First-principles data

Ni₃Y₂B₆ (Cmmm, #65) by r2SCAN → field gradient Vzz (Y) 3.50 ×10²¹ V/m², field gradient's asymmetry (Y) 0.78
Zn₄Pd₄Sc₃ (Immm, #71) by r2SCAN → field gradient Vzz (Zn) -2.99 ×10²¹ V/m², field gradient's asymmetry (Zn) 0.68, quadrupole coupling size (Zn) 8.83 MHz, highest NQR line (Zn) 2.46 MHz
FeYbPoO₆ (P3̄1c, #163) by r2SCAN+U → field gradient Vzz (Fe) 1.88 ×10²¹ V/m², field gradient's asymmetry (Fe) 0.02, field gradient Vzz (Po) 7.16 ×10²¹ V/m², field gradient's asymmetry (Po) 0.03, field gradient Vzz (O) 10.7 ×10²¹ V/m², field gradient's asymmetry (O) 0.64
cristobalite-like germanium diselenide (I4̄2d, #122) by r2SCAN+rVV10 → field gradient Vzz (Ge) 1.57 ×10²¹ V/m², field gradient's asymmetry (Ge) 0.00, quadrupole coupling size (Ge) 7.42 MHz, highest NQR line (Ge) 1.24 MHz, field gradient Vzz (Se) -41.7 ×10²¹ V/m², field gradient's asymmetry (Se) 0.47
BaFe₂Se₄O₁₂ (P2/c, #13) by r2SCAN+U → field gradient Vzz (Ba) -5.26 ×10²¹ V/m², field gradient's asymmetry (Ba) 0.03, quadrupole coupling size (Ba) 30.0 MHz, highest NQR line (Ba) 15.0 MHz
PdFeSbO₆ (P3̄1c, #163) by r2SCAN+U → field gradient Vzz (O) -13.9 ×10²¹ V/m², field gradient's asymmetry (O) 0.33, quadrupole coupling size (O) 8.58 MHz, highest NQR line (O) 2.52 MHz
AcNaP₂S₆ (P1̄, #2) by r2SCAN → field gradient Vzz (Na) 0.76 ×10²¹ V/m², field gradient's asymmetry (Na) 0.93, quadrupole coupling size (Na) 1.90 MHz, highest NQR line (Na) 1.08 MHz, field gradient Vzz (Ac) 6.44 ×10²¹ V/m², field gradient's asymmetry (Ac) 0.86
Cs3RbAu (Cmcm) by r2SCAN+rVV10 → field gradient Vzz (Rb) -1.80 ×10²¹ V/m², field gradient's asymmetry (Rb) 0.11, quadrupole coupling size (Rb) 5.80 MHz, highest NQR line (Rb) 2.90 MHz
BaAgVTe3 (P21/m) by r2SCAN+rVV10 → field gradient Vzz (Ag) 1.00 ×10²¹ V/m², field gradient's asymmetry (Ag) 0.46, field gradient Vzz (Ba) 2.72 ×10²¹ V/m², field gradient's asymmetry (Ba) 0.63, quadrupole coupling size (Ba) 15.5 MHz, highest NQR line (Ba) 8.25 MHz
MgV₄O₂₀P₄ (P1̄, #2) by r2SCAN+U → field gradient Vzz (Mg) 0.82 ×10²¹ V/m², field gradient's asymmetry (Mg) 0.55, quadrupole coupling size (Mg) 3.94 MHz, highest NQR line (Mg) 1.12 MHz
Zn₁₆AgSc₂ (R3m, #160) by r2SCAN → field gradient Vzz (Ag) -0.93 ×10²¹ V/m², field gradient's asymmetry (Ag) 0.00
Zn₃CuBa (Cmcm, #63) by r2SCAN → field gradient Vzz (Ba) -12.5 ×10²¹ V/m², field gradient's asymmetry (Ba) 0.21, quadrupole coupling size (Ba) 71.4 MHz, highest NQR line (Ba) 36.0 MHz, field gradient Vzz (Cu) -3.65 ×10²¹ V/m², field gradient's asymmetry (Cu) 0.02
Na₂LaCO₇P (P2₁/m, #11) by r2SCAN → field gradient Vzz (Na) -1.13 ×10²¹ V/m², field gradient's asymmetry (Na) 0.30, quadrupole coupling size (Na) 2.84 MHz, highest NQR line (Na) 1.44 MHz, field gradient Vzz (La) 4.88 ×10²¹ V/m², field gradient's asymmetry (La) 0.88
cubic KClO4 (F-43m) by r2SCAN → field gradient Vzz (K) 0.00 ×10²¹ V/m², field gradient Vzz (Cl) 0.00 ×10²¹ V/m², field gradient Vzz (O) 19.3 ×10²¹ V/m², field gradient's asymmetry (O) 0.00, quadrupole coupling size (O) 12.0 MHz, highest NQR line (O) 3.59 MHz
NbZrAs (Pmmn, #59) by r2SCAN → field gradient Vzz (Zr) -7.55 ×10²¹ V/m², field gradient's asymmetry (Zr) 0.12, quadrupole coupling size (Zr) 32.2 MHz, highest NQR line (Zr) 9.62 MHz, field gradient Vzz (Nb) 3.50 ×10²¹ V/m², field gradient's asymmetry (Nb) 0.29
Rh₃Mg (I4/mmm, #139) by r2SCAN → field gradient Vzz (Mg) 0.09 ×10²¹ V/m², field gradient's asymmetry (Mg) 0.00, quadrupole coupling size (Mg) 0.416 MHz, highest NQR line (Mg) 0.125 MHz
SnCdMgCl₆ (P3̄1c, #163) by r2SCAN+rVV10 → field gradient Vzz (Mg) 0.012 ×10²¹ V/m², field gradient's asymmetry (Mg) 0.00, quadrupole coupling size (Mg) 0.057 MHz, highest NQR line (Mg) 0.017 MHz, field gradient Vzz (Cd) 1.23 ×10²¹ V/m², field gradient's asymmetry (Cd) 0.00
Ag₆Pd₆Ba (Immm, #71) by r2SCAN → field gradient Vzz (Ba) 1.41 ×10²¹ V/m², field gradient's asymmetry (Ba) 0.65, quadrupole coupling size (Ba) 8.05 MHz, highest NQR line (Ba) 4.30 MHz
Au₂CaGe₂ (I4/mmm, #139) by r2SCAN → field gradient Vzz (Ca) 2.74 ×10²¹ V/m², field gradient's asymmetry (Ca) 0.00, quadrupole coupling size (Ca) 2.70 MHz, highest NQR line (Ca) 0.578 MHz, field gradient Vzz (Ge) -7.45 ×10²¹ V/m², field gradient's asymmetry (Ge) 0.00
MnCrVTi (P4mm, #99) by r2SCAN → field gradient Vzz (Mn) -1.50 ×10²¹ V/m², field gradient's asymmetry (Mn) 0.00, quadrupole coupling size (Mn) 12.0 MHz, highest NQR line (Mn) 3.60 MHz
Ba2SeF2 (I4/mmm) by r2SCAN+rVV10 → field gradient Vzz (F) 0.92 ×10²¹ V/m², field gradient's asymmetry (F) 0.00
PdRb₂PoO₆ (P3̄m1, #164) by r2SCAN → field gradient Vzz (O) -14.2 ×10²¹ V/m², field gradient's asymmetry (O) 0.34, quadrupole coupling size (O) 8.81 MHz, highest NQR line (O) 2.59 MHz
AmAgZnP2 (P3m1) by r2SCAN → field gradient Vzz (Ag) 0.98 ×10²¹ V/m², field gradient's asymmetry (Ag) 0.00, field gradient Vzz (Zn) -0.38 ×10²¹ V/m², field gradient's asymmetry (Zn) 0.00, quadrupole coupling size (Zn) 1.13 MHz, highest NQR line (Zn) 0.338 MHz
Y8MgC4 (C2/m) by r2SCAN → field gradient Vzz (Mg) 0.91 ×10²¹ V/m², field gradient's asymmetry (Mg) 0.38, quadrupole coupling size (Mg) 4.36 MHz, highest NQR line (Mg) 1.28 MHz
RbAsCl₆ (F4̄3m, #216) by r2SCAN+rVV10 → field gradient Vzz (Rb) 0.00 ×10²¹ V/m², field gradient Vzz (As) 0.00 ×10²¹ V/m², field gradient Vzz (Cl) 29.9 ×10²¹ V/m², field gradient's asymmetry (Cl) 0.13, quadrupole coupling size (Cl) 59.0 MHz, highest NQR line (Cl) 29.6 MHz
IrMgLa₂Ca (P4/mmm, #123) by r2SCAN → field gradient Vzz (Ca) -1.25 ×10²¹ V/m², field gradient's asymmetry (Ca) 0.00, quadrupole coupling size (Ca) 1.24 MHz, highest NQR line (Ca) 0.265 MHz
KThO(AsO4) (C2/c) by r2SCAN → field gradient Vzz (K) -3.59 ×10²¹ V/m², field gradient's asymmetry (K) 0.55, quadrupole coupling size (K) 5.23 MHz, highest NQR line (K) 2.74 MHz, field gradient Vzz (Th) -53.0 ×10²¹ V/m², field gradient's asymmetry (Th) 0.81
Ru₂Pr₃Ge₂ (Pbcm, #57) by r2SCAN → field gradient Vzz (Ru) 15.1 ×10²¹ V/m², field gradient's asymmetry (Ru) 0.44, quadrupole coupling size (Ru) 168 MHz, highest NQR line (Ru) 48.7 MHz
VCoNaSe₃ (P2₁/m, #11) by r2SCAN → field gradient Vzz (Na) 0.54 ×10²¹ V/m², field gradient's asymmetry (Na) 0.38, quadrupole coupling size (Na) 1.35 MHz, highest NQR line (Na) 0.693 MHz, field gradient Vzz (Co) -3.53 ×10²¹ V/m², field gradient's asymmetry (Co) 0.86
Th2CmO6 (P-3m1) by r2SCAN → field gradient Vzz (Th) 3.04 ×10²¹ V/m², field gradient's asymmetry (Th) 0.00, quadrupole coupling size (Th) 229 MHz, highest NQR line (Th) 68.6 MHz
Y2Au7Al12 (P-3) by r2SCAN → field gradient Vzz (Y) -4.97 ×10²¹ V/m², field gradient's asymmetry (Y) 0.00
C24H20N6O2 (P-1) by r2SCAN+rVV10 → field gradient Vzz (O) 14.9 ×10²¹ V/m², field gradient's asymmetry (O) 0.73, quadrupole coupling size (O) 9.24 MHz, highest NQR line (O) 2.55 MHz